First-principles data

CaMn2P2 [I4/mmm, tetragonal] by TASK (remark: other calculations of this phase find no net moment) => magnetic moment 5.79 μB per formula unit
Ir4BeSi2 [P4/mmm, tetragonal] by DFT (r2SCAN) => magnetic moment 0.00 μB per formula unit
CaCrCoC2 [I-4m2] by DFT (r2SCAN) (remark: another spin order may be lower) => magnetic moment 1.39 μB per formula unit
ZrMn6Sn2Ge2As2 [P6/mmm] by DFT (r2SCAN) => magnetic moment 0.00 μB per formula unit
ZrMo2B2 [P4/mbm, tetragonal] by DFT (r2SCAN) => magnetic moment 0.00 μB per formula unit
ZnCdCu2F8 [I422, tetragonal] by PBE+U (remark: another spin order may be lower) => magnetic moment 2.00 μB per formula unit
Hf2Nb3CrN6 [P3m1, trigonal] by DFT (r2SCAN) (remark: another spin order may be lower) => magnetic moment 2.48 μB per formula unit
Fe3TcO8 [C2] by DFT (r2SCAN) => magnetic moment 0.00 μB per formula unit
Mn2FeSn [Cmcm, orthorhombic] by OFR2 (remark: another spin order may be lower) => magnetic moment 5.23 μB per formula unit
CoWO3F2 [Cmcm, orthorhombic] by PBE+U => magnetic moment 0.00 μB per formula unit
LiGe2VO6 [C2/c, monoclinic] by r2SCAN+U => magnetic moment 0.00 μB per formula unit
NbTl7Se2 [P-6m2, hexagonal] by DFT (r2SCAN) => magnetic moment 0.00 μB per formula unit
BeIn2S4 [Fd-3m, cubic] by DFT (r2SCAN) => magnetic moment 0.00 μB per formula unit
LuMn2O5 [Pbam, orthorhombic] by r2SCAN+U => magnetic moment 0.00 μB per formula unit
PdNi3 [Cmmm, orthorhombic] by DFT (r2SCAN) (remark: another spin order may be lower) => magnetic moment 2.60 μB per formula unit
GaTaF6 [R-3, rhombohedral] by DFT (r2SCAN) => magnetic moment 0.00 μB per formula unit